r²SCAN predicts that orthorhombic V3WMo8 (Immm, No. 71) has a states at the Fermi level of 0.54 per eV per atom.
r2SCAN shifted to the HSE06 gap predicts that trigonal CsTmMo2O8 (P-3m1, No. 164) has a refractive index at 589 nm (across c) of 1.79 and a refractive index at 589 nm (along c) of 1.82.
HSE06+BSE predicts that monoclinic Sn2OF2 (C2/m, No. 12) has a refractive index at 589 nm with excitons of 2.565.
r²SCAN gives tetragonal Pd9AlSn2 (P4/mmm, No. 123) a unscreened plasma energy of free electrons of 3.51 eV, a least unscreened plasma energy over polarisations of 3.36 eV, a plasmonic quality −ε1/ε2 at 633 nm of 0.17, a sunlight absorbed by an opaque piece of 37 %, a daylight through a 10 nm film of 15 % and a width of hyperbolic range of 0.00 eV.
r²SCAN gives rhombohedral RhAuGe2 (R-3m, No. 166) an interband ε2 (3 eV) of 21 and an interband ε2 (5 eV) of 12.
r2SCAN+rVV10 shifted to the HSE06 gap gives tetragonal Cs2ReBrCl5 (I4mm, No. 107) an onset of direct absorption at 1 per μm of 3.20 eV, a calculated onset above band gap of 0.18 eV, an onset of direct absorption at 10 per μm of 3.26 eV, a direct absorption at 589 nm of 0.00 per μm and an efficiency of an ideal solar cell 0.5 μm thick by direct absorption of 1.4 %.
r²SCAN gives cubic ReAl12 (110) (Im-3, No. 204) (top layer a half layer of Al, then 2 Al and 2 Al) a tensile surface stress averaged over directions of 0.5 N/m.
r²SCAN gives tetragonal MgIn2Se4 (I-4, No. 82) a volume of 29 Å³/atom.
HSE06 predicts that a pair made of N-site O and Al-site Zr in wurtzite AlN (P63mc, No. 186) has a transition level above valence band (-1/-2) of 5.35 eV and a transition level below conduction band (-1/-2) of 0.25 eV.
r2SCAN+rVV10 gives monoclinic Na4Ca2SnP4 (Cc, No. 9) a mean Bader basin volume (Na) of 10.6 Å³, a mean Bader basin volume (Ca) of 14.8 Å³, a mean Bader basin volume (Sn) of 20.3 Å³ and a mean Bader basin volume (P) of 43.1 Å³.
LDA predicts that rhombohedral Na2PbCdCl6 (R3, No. 146) has a calculated smallest direct gap of 3.495 eV.
r2SCAN+rVV10 gives Pbcn MgTe2O5(001) on F-43m InP(110) a work of separation of 0.349 J/m², a shortest distance across of 2.28 Å and an interface dipole of -0.629 eV.